Simulation summary

Q: What does PET-OMAD-S (machine-learned potential) give for Hf2NbC2N [#156]?
A: The wavenumber of the lowest-lying optical phonon at the Brillouin zone centre (negative if imaginary) is 111.1 cm⁻¹.

Q: What does MACE-MPA-0 (machine-learned potential) give for CuScW2O8 (copper scandium tungsten oxide) [#3]?
A: The wavenumber of the lowest-lying optical phonon at the Brillouin zone centre (negative if imaginary) is 82.71 cm⁻¹.